First-principles data

When cesium hafnium iodide in Fm$\bar{3}$m, cubic is calculated with DD-r2SCANH with spin-orbit coupling, the energy by which the lowest direct gap exceeds the band gap with the DD-r2SCANH functional is 0.00 eV. When Be$_2$Ga$_2$O$_5$ in C222$_1$, orthorhombic is calculated with DD-r2SCANH with spin-orbit coupling, the energy by which the lowest direct gap exceeds the band gap with the DD-r2SCANH functional is 0.06 eV. When CsAuO in I4/mmm is calculated with DD-r2SCANH with spin-orbit coupling, the energy by which the lowest direct gap exceeds the band gap with the DD-r2SCANH functional is 0.00 eV. We ran DD-r2SCANH on calcium squarate in C2/m, monoclinic and found that its energy by which the lowest direct gap exceeds the band gap with the DD-r2SCANH functional is 0.05 eV. We ran DD-r2SCANH with spin-orbit coupling on K$_2$LiInF$_6$ in Fm$\bar{3}$m, cubic and found that its energy by which the lowest direct gap exceeds the band gap with the DD-r2SCANH functional is 0.00 eV. We ran DD-r2SCANH with spin-orbit coupling on lead(II) sulfide in Cmcm, orthorhombic and found that its energy by which the lowest direct gap exceeds the band gap with the DD-r2SCANH functional is 0.00 eV. We ran DD-r2SCANH with spin-orbit coupling on InOI in Pmmn and found that its energy by which the lowest direct gap exceeds the band gap with the DD-r2SCANH functional is 0.13 eV. We ran DD-r2SCANH with spin-orbit coupling on NaPaKr$_2$Cl$_6$ in P$\bar{3}$m1, trigonal and found that its energy by which the lowest direct gap exceeds the band gap with the DD-r2SCANH functional is 0.00 eV. We ran DD-r2SCANH with spin-orbit coupling on CsGeF$_3$ in R3m, rhombohedral and found that its energy by which the lowest direct gap exceeds the band gap with the DD-r2SCANH functional is 0.00 eV. When CaGeF$_6$ in P$\bar{3}$1c, trigonal is calculated with DD-r2SCANH with spin-orbit coupling, the energy by which the lowest direct gap exceeds the band gap with the DD-r2SCANH functional is 0.00 eV. When RbAgBi$_2$O$_4$ in P$\bar{3}$m1, trigonal is calculated with DD-r2SCANH with spin-orbit coupling, the energy by which the lowest direct gap exceeds the band gap with the DD-r2SCANH functional is 1.48 eV. We ran DD-r2SCANH with spin-orbit coupling on BaMgH4 in Cmcm and found that its energy by which the lowest direct gap exceeds the band gap with the DD-r2SCANH functional is 0.33 eV. We ran DD-r2SCANH with spin-orbit coupling on Cs$_2$CaSiO$_4$ in I$\bar{4}$, tetragonal and found that its energy by which the lowest direct gap exceeds the band gap with the DD-r2SCANH functional is 0.00 eV. We ran DD-r2SCANH with spin-orbit coupling on strontium hafnate in R$\bar{3}$c, rhombohedral and found that its energy by which the lowest direct gap exceeds the band gap with the DD-r2SCANH functional is 0.00 eV. We ran DD-r2SCANH on ScAl3C3 in P63/mmc and found that its energy by which the lowest direct gap exceeds the band gap with the DD-r2SCANH functional is 1.52 eV. We ran DD-r2SCANH with spin-orbit coupling on RbPb(CO$_3$)F in P$\bar{6}$m2, hexagonal and found that its energy by which the lowest direct gap exceeds the band gap with the DD-r2SCANH functional is 0.00 eV. We ran DD-r2SCANH with spin-orbit coupling on K3TlF4 in Pm-3m and found that its energy by which the lowest direct gap exceeds the band gap with the DD-r2SCANH functional is 0.00 eV. We ran DD-r2SCANH with spin-orbit coupling on Re$_2$O$_5$(SO$_4$)$_2$ in Pbcm, orthorhombic and found that its energy by which the lowest direct gap exceeds the band gap with the DD-r2SCANH functional is 0.00 eV. When Ba$_2$LaBiO$_6$ in R$\bar{3}$, rhombohedral is calculated with DD-r2SCANH with spin-orbit coupling, the energy by which the lowest direct gap exceeds the band gap with the DD-r2SCANH functional is 0.36 eV. We ran DD-r2SCANH with spin-orbit coupling on TlLuF$_6$ in P$\bar{6}$, hexagonal and found that its energy by which the lowest direct gap exceeds the band gap with the DD-r2SCANH functional is 0.03 eV. When Sr$_3$O$_2$(O$_2$) in Cm, monoclinic is calculated with DD-r2SCANH with spin-orbit coupling, the energy by which the lowest direct gap exceeds the band gap with the DD-r2SCANH functional is 0.03 eV. We ran DD-r2SCANH with spin-orbit coupling on La$_2$BeO$_4$ in Pnma, orthorhombic and found that its energy by which the lowest direct gap exceeds the band gap with the DD-r2SCANH functional is 0.00 eV. We ran DD-r2SCANH with spin-orbit coupling on Cd3ZnTe4 in I-42m and found that its energy by which the lowest direct gap exceeds the band gap with the DD-r2SCANH functional is 0.00 eV. We ran DD-r2SCANH with spin-orbit coupling on Sr$_6$N$_3$HI$_2$ in P$\bar{3}$m1, trigonal and found that its energy by which the lowest direct gap exceeds the band gap with the DD-r2SCANH functional is 0.00 eV. When thorium nitride bromide in P4/nmm, tetragonal is calculated with DD-r2SCANH with spin-orbit coupling, the energy by which the lowest direct gap exceeds the band gap with the DD-r2SCANH functional is 0.08 eV. When NaBr3 in R-3m is calculated with DD-r2SCANH with spin-orbit coupling, the energy by which the lowest direct gap exceeds the band gap with the DD-r2SCANH functional is 0.25 eV. We ran DD-r2SCANH with spin-orbit coupling on ZnHfF$_6$ in R$\bar{3}$, rhombohedral and found that its energy by which the lowest direct gap exceeds the band gap with the DD-r2SCANH functional is 0.50 eV. When Sr$_3$SiO$_3$ in I$\bar{4}$2m, tetragonal is calculated with DD-r2SCANH with spin-orbit coupling, the energy by which the lowest direct gap exceeds the band gap with the DD-r2SCANH functional is 0.00 eV. When HgZr$_2$O$_4$F$_2$ in C2/m, monoclinic is calculated with DD-r2SCANH with spin-orbit coupling, the energy by which the lowest direct gap exceeds the band gap with the DD-r2SCANH functional is 0.04 eV. When KCd(CO$_3$)F in P$\bar{6}$m2, hexagonal is calculated with DD-r2SCANH with spin-orbit coupling, the energy by which the lowest direct gap exceeds the band gap with the DD-r2SCANH functional is 0.00 eV. When InAlF$_4$ in C2/c, monoclinic is calculated with DD-r2SCANH with spin-orbit coupling, the energy by which the lowest direct gap exceeds the band gap with the DD-r2SCANH functional is 0.52 eV. We ran DD-r2SCANH with spin-orbit coupling on K$_2$Pb$_2$O$_3$ in I2$_1$3, cubic and found that its energy by which the lowest direct gap exceeds the band gap with the DD-r2SCANH functional is 0.02 eV.